{"formula": "Bi2GaSr", "sg": "P4/nmm", "xc": "r²SCAN+rVV10", "states at the Fermi level [per eV per atom]": 0.31}
{"formula": "Co6CuGa5", "sg": "Immm", "xc": "r2SCAN meta-GGA", "shear modulus [GPa]": 88.8, "Young's modulus [GPa]": 225, "Poisson ratio": 0.26, "density [g/cm³]": 9.11, "hydrostatic bulk modulus [GPa]": 159, "universal anisotropy index": 1.1}
{"formula": "CoTiRuO6", "sg": "P-31c", "xc": "r²SCAN+U", "net moment [μB/atom]": 0.11}
{"formula": "AlNiSb", "sg": "F-43m", "xc": "DFT-LDA", "lowest optical phonon at the zone centre (negative if imaginary) [cm⁻¹]": 209.1}
{"formula": "distrontium cuprate", "sg": "Immm", "case": "substitutional Si on the Cu site, substitution level 1/5", "xc": "GGA-PBEsol", "density of states within about 0.4 eV of the Fermi level [states/eV per atom]": 0.151}
{"formula": "Co(H3PO4)2(H2PO4)2", "sg": "P-1", "xc": "r²SCAN+U+rVV10", "mean Bader charge (Co) [e]": 1.51, "mean Bader charge (H) [e]": 0.67, "mean Bader charge (P) [e]": 3.89, "mean Bader charge (O) [e]": -1.49}
{"formula": "Mg2SnGeP4", "sg": "I-4", "case": "Sb on Sn's site", "xc": "r²SCAN with HSE06 band edges", "unpaired electrons (charge +1)": 0.00, "unpaired electrons (charge 0)": 1, "unpaired electrons (charge -1)": 0.00}
{"formula": "Cl2F6K3Ru", "sg": "P-3m1", "xc": "r2SCAN meta-GGA", "calculated least direct gap [eV]": 1.31}
{"formula": "AuGa5Sc", "sg": "P4/mmm", "xc": "r2SCAN meta-GGA", "width of hyperbolic range [eV]": 0.00, "mean interband ε2 from 800 to 2500 nm": 46}
{"formula": "Co2Mg2P", "sg": "P4/mbm", "xc": "r²SCAN with spin–orbit coupling", "orbital moments (spins along c, P) [μB]": 0.006, "orbital moments (spins along a, Co) [μB]": 0.046}
{"formula": "CrGaSe3", "sg": "P2_1/m", "case": "FM state", "xc": "CAM-B3LYP", "largest spin moment on one atom [μB]": 3.116}
{"formula": "Ag4CsKSeTe2", "sg": "C2/m", "xc": "HSE06 hybrid DFT", "calculated least direct gap [eV]": 0.78, "calculated band gap with spin-orbit coupling [eV]": 0.71}
{"formula": "Cs2MnSnTe4", "sg": "Fddd", "xc": "r²SCAN+rVV10", "net moment [μB/atom]": 0.00}
{"formula": "BaLa2O5Pd", "sg": "P4/mbm", "xc": "r2SCAN meta-GGA", "reflectance at 589 nm [%]": 17.43, "refractive index at 589 nm": 2.433, "extinction coefficient at 589 nm": 0.000, "refractive index at 193 nm": 1.965, "extinction coefficient at 193 nm": 0.986}
{"formula": "Fd-3m LuRh2(100) on Pnma IrGe(001)", "xc": "r²SCAN+rVV10", "work of separation [J/m²]": 3.40, "shortest distance across [Å]": 2.34, "contact potential [eV]": -1.34}
{"formula": "lead(IV) oxide", "sg": "Pnma", "case": "p-type carriers", "xc": "r²SCAN with spin–orbit coupling", "remark": "The undoped crystal's own electrons and holes change the coefficient by 10 μV/K or more up to 10²¹ per cm³ at 300 K, up to 10²¹ at 600 K and up to 10²¹ at 900 K, and the second set's often at heavier doping and lower temperature too. Those values, of which some even have their sign reversed, hang on the overlap, and on giving electrons and holes the same relaxation time. r2SCAN can close a real gap", "Seebeck coefficient at 900 K (doping 1e+18 per cm³) [μV/K]": -59, "Seebeck coefficient at 900 K (doping 1e+19 per cm³) [μV/K]": -58, "Seebeck coefficient at 900 K (doping 1e+20 per cm³) [μV/K]": -46, "Seebeck coefficient at 900 K (doping 1e+21 per cm³) [μV/K]": 100}
{"formula": "BrI4Rb5", "sg": "I4/mmm", "xc": "GGA-PBEsol", "bulk modulus [GPa]": 11}
{"formula": "SrPbSe2", "sg": "P4/mmm", "xc": "r2SCAN meta-GGA", "volume [Å³/atom]": 30.2}
{"formula": "DyRh3Si2", "sg": "P6/mmm", "xc": "r2SCAN meta-GGA", "interband ε2 (3 eV)": 8.9, "interband ε2 (5 eV)": 6.9}
{"formula": "Na2ScInS4", "sg": "R-3m", "case": "carriers: holes, per-atom: 0.1", "xc": "r2SCAN meta-GGA", "superconducting temperature with 0.1 holes per atom in r2SCAN [K]": 0.0, "superconducting temperature by anisotropic theory with 0.1 holes per atom in r2SCAN [K]": 0.1, "electron-phonon coupling λ with 0.1 holes per atom in r2SCAN": 0.29, "logarithmic mean energy of the phonons that couple with 0.1 holes per atom in r2SCAN [meV]": 14.4}
{"formula": "In3AlP3As", "sg": "Pmm2", "case": "on the lattice of Ga3AlP3As", "xc": "r2SCAN meta-GGA", "elastic Debye temperature [K]": 284.8}
{"formula": "CH4N2Te", "sg": "P2_12_12", "xc": "HSE06+D3(BJ)", "calculated band gap [eV]": 2.85}
{"formula": "AlMn3Ni4", "sg": "I4/mmm", "xc": "r2SCAN meta-GGA", "plasma frequency [eV]": 5.89, "rms Fermi velocity [×10⁵ m/s]": 6.19, "resistivity times mean free path [×10⁻¹⁶ Ω m²]": 10.2, "lowest plasma frequency [eV]": 5.57, "highest plasma frequency [eV]": 6.48, "resistivity times mean free path along best axis [×10⁻¹⁶ Ω m²]": 7.06}
{"formula": "Lu3IrO7", "sg": "P21/m", "xc": "r2SCAN meta-GGA", "bulk over shear modulus": 1.87, "longitudinal sound speed [km/s]": 5.30, "transverse sound speed [km/s]": 2.96, "mean sound speed [km/s]": 3.30, "Debye temperature [K]": 426, "minimum lattice thermal conductivity [W/(m K)]": 1.2}
{"formula": "Ge38As23Te39 glass", "xc": "r²SCAN+rVV10", "remark": "a learned potential made the glass", "density [g/cm³]": 5.333, "Young's modulus [GPa]": 29.284, "mean coordination": 3.047, "mean bond length [Å]": 2.609, "formation energy [eV/atom]": 0.077}
{"formula": "At3In2", "sg": "I4_1/amd", "xc": "PET-MAD-S 1.6 (machine-learned potential)", "remark": "without LO-TO splitting", "top optical phonon [cm-1]": 113}
{"formula": "TaNbMo6", "sg": "P4/mmm", "case": "+2% biaxial strain in the (100) plane, other dimensions held", "xc": "r2SCAN meta-GGA", "remark": "without LO-TO splitting", "top optical phonon [cm-1]": 242}
{"formula": "C5H14N2O7Se2V", "sg": "P2_1", "xc": "r²SCAN+rVV10", "mean spins with what they induce (V) [μB]": 1}
{"formula": "AuNbZn4", "sg": "P6/mmm", "xc": "r2SCAN meta-GGA", "interband ε2 (0.5 eV)": 29, "interband ε2 (0.75 eV)": 25, "interband ε2 (1 eV)": 20, "interband ε2 (1.25 eV)": 20, "interband ε2 (1.5 eV)": 18, "interband ε2 (2 eV)": 13}
{"formula": "GaLaNi2Sn", "sg": "P4/nmm", "xc": "r2SCAN meta-GGA", "absorption of a small sphere in water (400 to 700 nm) [μm²/μm³]": 22, "absorption of a small sphere in water (700 to 1350 nm) [μm²/μm³]": 7.2}
{"formula": "BeSe", "sg": "P4/nmm", "xc": "r²SCAN+rVV10", "energy above hull [meV/atom]": 149, "cohesive energy [eV/atom]": 4.09, "density [g/cm³]": 3.92, "lab value": "BeSe (F-43m): cohesive energy 725 kJ/mol (heats of formation); BeSe (sphalerite, F-43m): density 4.315 g/cm³"}
{"formula": "Co3Fe4", "sg": "R-3m", "xc": "r2SCAN meta-GGA", "elastic constant (C11) [GPa]": 370, "elastic constant (C12) [GPa]": 126, "elastic constant (C13) [GPa]": 99.2, "elastic constant (C33) [GPa]": 396, "elastic constant (C44) [GPa]": 95.7, "elastic constant (C14) [GPa]": 29.4}